DFT results

Nb<sub>5</sub>GaSi<sub>2</sub> (space group No. 140) / r2SCAN meta-GGA / shortest Si–Si distance 2.42 Å / nearest-neighbour Nb–Si distance 2.61 Å / nearest-neighbour Nb–Ga distance 2.76 Å
Tl24PbMg3Cl32 (space group Pm-3m) / HSEsol / magnetic moment 0.0 Bohr magnetons per atom
4Hc-TaSe<sub>2</sub> / r²SCAN+rVV10 / ΔH<sub>f</sub> -0.9 eV atom⁻¹
Mg<sub>3</sub>MoO<sub>6</sub> (space group No. 148) / r2SCAN meta-GGA / frequency of the most intense Raman mode 829 cm^-1 / percentage of the total Raman spectral area in the strongest line 39 / Raman efficiency of the strongest peak 620 ×10⁻⁹ per cm per sr / differential Raman cross section per unit volume summed over all lines 1600 ×10⁻⁹ per cm per sr / average electronic permittivity ε<sub>el</sub> 4.29
Ba5Ru2O9(O2) (space group C2/c) / r2SCAN meta-GGA (remark: The state that began with all its spins parallel has moments of quite other sizes, and lies 264 meV per spin above this order in r2SCAN, which is far more than in the model. So its spins don't follow the model, and none of these values can be relied on) / mean atomic spin moment of ruthenium including its induced spin density 2.87 μ_B
Ta<sub>2</sub>Nb<sub>5</sub>Au (space group No. 139) / r2SCAN meta-GGA / absorptive part of the interband relative permittivity at 3 eV 18 / absorptive part of the interband relative permittivity at 5 eV 13
Ba<sub>3</sub>Fe<sub>2</sub>PtO<sub>9</sub> (space group No. 164) / r²SCAN+U / nearest-neighbour Fe–O distance 1.94 Å / nearest-neighbour Pt–O distance 1.97 Å / nearest-neighbour Ba–O distance 2.85 Å
Sr<sub>4</sub>Ti<sub>3</sub>IrO<sub>12</sub> (space group No. 83) / r2SCAN meta-GGA / electron effective mass for density of states calculations 10 m0 / effective density of states in the conduction band at 300 K 8.4e+20 cm^-3 / ΔE to next CB (same spin) 1.46 eV / hole effective mass 3.0 m0 / DOS effective mass m*<sub>DOS</sub> (holes) 9.1 m0 / hole effective density of states (Nv) at 300 K 6.9e+20 cm^-3
Rb<sub>2</sub>CuTaS<sub>4</sub> (space group No. 70) / r²SCAN+rVV10 / rms displacement u<sub>rms</sub> of Rb along [100] at T = 298 K 0.161 Å / root mean square displacement (RMSD) of Rb along the crystallographic b axis at 298 K 0.155 Å / square root of the c-axis mean-square displacement (MSD) of Rb at 298 K 0.155 Å / rms displacement u<sub>rms</sub> of Cu along [100] at T = 298 K 0.099 Å / root mean square displacement (RMSD) of Cu along the crystallographic b axis at 298 K 0.154 Å / square root of the c-axis mean-square displacement (MSD) of Cu at 298 K 0.166 Å
Ca<sub>2</sub>Al<sub>2</sub>O<sub>5</sub>(110) [Ima2] on a Mg<sub>2</sub>V<sub>2</sub>O<sub>7</sub>(001) [P-1] substrate / r²SCAN+rVV10 with HSE06 band edges / hole barrier from Ca<sub>2</sub>Al<sub>2</sub>O<sub>5</sub> into Mg<sub>2</sub>V<sub>2</sub>O<sub>7</sub> 2.47 eV / electron barrier from Mg<sub>2</sub>V<sub>2</sub>O<sub>7</sub> into Ca<sub>2</sub>Al<sub>2</sub>O<sub>5</sub> 3.54 eV
O3-NaScO<sub>2</sub> (space group No. 166), hole transport / r²SCAN+SOC / absolute Seebeck coefficient S(T = 300 K) at doping level N = 1e+18 cm⁻³ 695 uV/K / absolute Seebeck coefficient S(T = 300 K) at doping level N = 1e+19 cm⁻³ 498 uV/K / absolute Seebeck coefficient S(T = 300 K) at doping level N = 1e+20 cm⁻³ 309 uV/K / absolute Seebeck coefficient S(T = 300 K) at doping level N = 1e+21 cm⁻³ 150 uV/K
Ba3Ti2O7 (space group Fmm2) / r2SCAN meta-GGA / rms displacement u<sub>rms</sub> of O along [100] at T = 298 K 0.085 Å / root mean square displacement (RMSD) of O along the crystallographic b axis at 298 K 0.081 Å / square root of the c-axis mean-square displacement (MSD) of O at 298 K 0.085 Å
CsRbGeSe<sub>2</sub>S (space group No. 12) / r²SCAN+rVV10 / hole effective mass along b 1.2 m0 / effective hole mass along a direction tilted 16° from the c axis 3.4 m0 / m<sub>h</sub> at 16° to the (100) plane normal 6.3 m0
LiBaGe<sub>2</sub> (space group No. 62) / r2SCAN meta-GGA / main component V<sub>zz</sub> of the EFG tensor at Li 0.09 ×10²¹ V/m² / quadrupole asymmetry parameter for lithium 0.04 / magnitude of e²qQ/h at the Li site 0.082 MHz / maximum lithium nuclear quadrupole resonance (NQR) frequency 0.041 MHz / main component V<sub>zz</sub> of the EFG tensor at Ba -4.00 ×10²¹ V/m² / quadrupole asymmetry parameter for barium 0.31
Cr<sub>2</sub>RhN (space group No. 187), neutral chromium vacancy (V<sub>Cr</sub>), periodic cell with 36 atoms / r²SCAN+rVV10 / D(E) averaged from about 0.4 eV below to about 0.4 eV above E<sub>F</sub> 0.908 states/eV per atom
C12H15CuN3O5 (space group P-1) / r²SCAN+rVV10 / electron effective mass for density of states calculations 11 m0 / effective density of states in the conduction band at 300 K 9.1e+20 cm^-3 / ΔE to next CB (same spin) 0.59 eV / DOS effective mass m*<sub>DOS</sub> (holes) 19 m0 / hole effective density of states (Nv) at 300 K 2e+21 cm^-3 / energy offset ΔE to the next same-spin valence band 0.42 eV
P63/mmc RhTe(10-11) on Pnma SrZnO2(100), fit 2 / r²SCAN+rVV10 / closest atomic contact across the interface 2.05 Å / interface dipole potential step ΔV 0.853 eV
MnNiP (space group No. 189) / DFT (PBEsol) / current-weighted electron mean free path at 300 K 12 nm / absolute value of the transport spin polarization 0.0 %
NaLi<sub>2</sub>AgI<sub>4</sub> (space group No. 121), (100)-oriented surface, 16.5-Å-thick slab / DFT (PBEsol) / average nearest-neighbor distance ⟨d<sub>NN</sub>⟩ 2.761 Å / height difference between the highest and lowest nuclei in the film 16.49 Å / closest atom–atom distance 2.591 Å
ScHfCu<sub>4</sub> (space group No. 216) / r2SCAN meta-GGA / reflectance at 450 nm 48 % / reflectance at 550 nm 52 % / reflectance at 633 nm 51 % / reflectance at 650 nm 51 %
FeB-type YPt (space group Pnma) / r2SCAN meta-GGA / DOS(E<sub>F</sub>) 0.57 per eV per atom
ordered Ni<sub>4</sub>Sn<sub>0.5</sub>Ge<sub>0.5</sub> (space group No. 12), in the Pd<sub>8</sub>SnGe lattice / r2SCAN meta-GGA / average nearest-neighbor distance ⟨d<sub>NN</sub>⟩ 2.515 Å / average nearest-neighbor distance at the 11-coordinate Ni site 2.768 Å
Tl<sub>5</sub>Ag<sub>3</sub>(P<sub>2</sub>S<sub>6</sub>)<sub>2</sub> (space group No. 15) / HSE06 hybrid DFT / theoretical E<sub>g</sub> 2.6 eV
BaSr<sub>3</sub>Ti<sub>4</sub>O<sub>12</sub> (space group No. 107) / r2SCAN meta-GGA / average electronic permittivity ε<sub>el</sub> 5.52